Calculated properties

* Fe₄ZnGaN₂ (P-6m2, #187): r2SCAN+rVV10 unit-cell volume 84.76 Å³, number of formula units Z 1, volume per atom 10.59 Å³
* Ge2SbGaTe5 (P3m1): DFT-LDA unit-cell volume (9 atoms) 237.3 Å³
* LaLuCu₂O₄ (P-3m1, #164): AM05 unit-cell volume 130.6 Å³, number of atoms in the cell 8
* Hf₂Co₂Ir₂ZnIn (P-4m2, #115): r2SCAN meta-GGA unit-cell volume 124.1 Å³, number of atoms in the cell 8
* Sr₂MgReS₆ (I4/m, #87): DFT (PBEsol) unit-cell volume (20 atoms) 419.0 Å³
* CaCuF₄ (I4/mcm, #140): r2SCAN meta-GGA unit-cell volume (24 atoms) 298.8 Å³
* HfIr (Cmcm, #63): DFT (PBE) unit-cell volume (Z = 4) 144.7 Å³, volume per atom 18.09 Å³
* Ag₂GeTe₂Se (Cmc2₁, #36): HSE06 hybrid DFT unit-cell volume 710.3 Å³, number of formula units Z 4
* B4P2AsSb (R3m): DFT (PBEsol) unit-cell volume (hexagonal axes) 326.4 Å³, number of formula units Z 3
* SrMoW₅S₈ (P1, #1): PET-MAD-S 1.6 (machine-learned potential) unit-cell volume 290.2 Å³, number of atoms in the cell 15
* RuN (F-43m): DFT-LDA unit-cell volume 90.44 Å³, number of atoms in the cell 8
* Ni₃Ga₄ (P4/mmm, #123): r2SCAN meta-GGA unit-cell volume (7 atoms) 91.98 Å³
* BaPdCl₄ (Pbcn, #60): r2SCAN meta-GGA unit-cell volume 658.5 Å³, number of formula units Z 4, volume per atom 27.44 Å³
* Bi₆TeO₁₂ (R-3, #148): r2SCAN meta-GGA unit-cell volume (hexagonal axes) 890.3 Å³, number of formula units Z 3, volume per atom 15.62 Å³
* ε-titanium hydride (I4/mmm, #139): DFT (PBEsol) unit-cell volume 41.75 Å³, number of formula units Z 2
* wurtzite GaN (P63mc): PBE+D3(BJ) unit-cell volume (Z = 2) 46.13 Å³